Computed values

According to r2SCAN meta-GGA, TiZr$_2$C$_2$ (Immm, orthorhombic) (+3% biaxial strain parallel to (001)) has a longest distance from Ti to its first shell of neighbours of 2.245 Å and a strain normal to the (001) plane of -1.154 %.